When Co₂O₄H in P2/m is calculated with r2SCAN, the largest atomic moment is 0.34 μB, the magnetisation is 0.22 T and the lead of parallel spins over the best other order is 7 meV per magnetic atom.
When Ba₂MgMoN₄ in P2₁ is calculated with r²SCAN with independent particles and HSE06's gap, at 589 nm, the birefringence at 589 nm, if that lies below the direct gap is 0.048 and the refractive index at 589 nm, if that lies below the direct gap is 2.45.